compound, symmetry, system, method, remark, CBM effective mass [m_0]
SeSn, P21/m, -, rVV10, -, 0.21
K3LuO8V2, P21/m, -, DFT-r2SCAN, -, 4.20
C28H12F4I2N2, P-1, -, r²SCAN+rVV10, -, 9.30
O8P2PbZr, C2/m, -, DFT (LDA), doubtful, 1.73
ordered KLiMg0.5Zn0.5Te2, Cm, -, LAK, -, 0.22
CO2, Pa-3, at 8 GPa, r²SCAN+D3(BJ), doubtful, 1.43
BaY2O4, Cmcm, -, DFT-r2SCAN, -, 0.62
CaF6Si, Fm-3m, -, DFT-r2SCAN, -, 0.64